Task: estimate the DFT-r2SCAN result for hexagonal SrZnOTe [P63mc].
Answer: hole mass (harmonic mean over directions) 0.345 m_e

Task: estimate the TASK result for tetragonal CdGa2GeAs4 [I-42m].
Answer: hole mass (harmonic mean over directions) 0.160 m_e